First-principles data

[DFT (r2SCAN)] Pd5Ge [C2/m, monoclinic]: unit cell volume = 359.8 Å³, number of formula units Z = 4
[DFT (r2SCAN)] HfSnO4 [Cmmm]: unit cell volume = 148.2 Å³, number of atoms in the cell = 12
[rigid-ion Morse (force field)] SnTiCaBaO6 [I-4, tetragonal]: unit cell volume (Z = 2) = 254.8 Å³, volume per atom = 12.74 Å³
[BLYP+D3] AlInCu2Te4 [I-4, tetragonal]: unit cell volume (16 atoms) = 470.0 Å³, volume per atom = 29.38 Å³
[DFT (r2SCAN)] Ta3HfC2 [P-3m1, trigonal]: unit cell volume = 85.26 Å³, number of formula units Z = 1
[SevenNet-l3i5 (machine-learned potential)] spodumene (AlLiSi2O6): unit cell volume = 402.5 Å³, number of formula units Z = 4
[r2SCAN-L] YSc2SnC [P4/mmm]: unit cell volume (5 atoms) = 100.4 Å³
[MACE-MPA-0 (machine-learned potential)] HoB2 [P6/mmm, hexagonal]: unit cell volume (Z = 1) = 35.07 Å³, volume per atom = 11.69 Å³
[PET-MAD-S 1.6 (machine-learned potential)] Al2CS [R-3m, rhombohedral]: unit cell volume (hexagonal axes) = 143.2 Å³, number of atoms in the cell = 12
[DFT (r2SCAN)] ZnCd2S3 [Imm2, orthorhombic]: unit cell volume (Z = 2) = 279.4 Å³, volume per atom = 23.28 Å³
[r2SCAN+rVV10] HgGaTeI [P3m1]: unit cell volume = 132.4 Å³, number of formula units Z = 1
[r2SCAN+rVV10] Pb2PoI2 [R-3m, rhombohedral]: unit cell volume (hexagonal axes) = 601.0 Å³, number of formula units Z = 3
[DFT (r2SCAN)] ZrHf2N [Cmmm, orthorhombic]: unit cell volume = 141.2 Å³, number of atoms in the cell = 8
[DFT (r2SCAN)] CrMgB4 [Pbam, orthorhombic]: unit cell volume = 216.5 Å³, number of formula units Z = 4
[PET-OMAD-S (machine-learned potential)] Cd7S6Se [R3m, rhombohedral]: unit cell volume (hexagonal axes) = 1058 Å³, number of atoms in the cell = 42, volume per atom = 25.20 Å³
[DFT (PBEsol)] GeZn2O3 [Cm]: unit cell volume = 299.2 Å³, number of atoms in the cell = 24